Simulation summary

Calculations on rhombohedral LaIrAs$_2$ (space group R$\bar{3}$m) with DFT (PBEsol) yield a volume of the conventional unit cell (hexagonal axes) of 239.6 Å³ and a number of atoms in the cell of 12.

Calculations on tetragonal CaIr$_4$Si$_3$ (space group P4/mmm) with r2SCAN meta-GGA yield a cell volume V of 127.0 Å³, a number of atoms in the cell of 8 and a volume per atom of 15.88 Å³.

With HSEsol, we obtain for cubic ordered ZnTe$_{0.25}$Se$_{0.75}$ (space group P$\bar{4}$3m) a cell volume (8 atoms) of 189.5 Å³.

With r2SCAN meta-GGA, we obtain for Y2MgH3 (space group P4/nmm) a volume of the conventional unit cell (12 atoms) of 184.8 Å³.

Calculations on tetragonal Pb$_3$ZrPtS$_7$ (space group I4mm) with DFT (PBE) yield a unit cell volume of 600.2 Å³ and a number of formula units Z of 2.

With vdW-DF3-opt1, we obtain for cubic Sr$_6$SnSiNF (space group F$\bar{4}$3m) a volume of the conventional unit cell (40 atoms) of 1064 Å³.

With HSE06 hybrid DFT, we obtain for tetragonal VMo$_7$ (space group P4/mmm) a unit cell volume (8 atoms) of 120.8 Å³.

With HSE06+D3, we obtain for SnBiSe3 (space group R-3) a cell volume (hexagonal axes) of 896.2 Å³, a number of atoms in the cell of 30 and a volume per atom of 29.87 Å³.

With r2SCAN meta-GGA, we obtain for monoclinic K$_2$Li$_3$IrO$_6$ (space group C2/m) a conventional cell volume (24 atoms) of 310.8 Å³.

Calculations on Mn(SO4)F (space group C2/c) with r2SCAN meta-GGA yield a cell volume V of 345.5 Å³ and a number of formula units Z of 4.

Calculations on trigonal ZnGeTe$_2$ (space group P3m1) with r²SCAN+rVV10 yield a volume of the unit cell (Z = 1) of 112.2 Å³ and a volume per atom of 28.04 Å³.

With DFT (PBEsol), we obtain for vacancy-ordered double perovskite cesium tellurium iodide a unit cell volume of 1564 Å³ and a number of formula units Z of 4.

Calculations on orthorhombic AgS$_2$TaO$_7$ (space group Cmcm) with r²SCAN+D3(BJ) yield a conventional cell volume (44 atoms) of 595.5 Å³.

Calculations on alpha-boron suboxide with revTPSS yield a conventional cell volume (hexagonal axes) of 306.6 Å³, a number of formula units Z of 6 and a volume per atom of 7.300 Å³.

Calculations on Sn3Ge5 (space group Pmm2) with DFT (PBEsol) yield a volume of the unit cell (8 atoms) of 216.7 Å³.

Calculations on L10 TiGa (space group P4/mmm) with r2SCAN meta-GGA yield a volume of the conventional unit cell (2 atoms) of 30.99 Å³.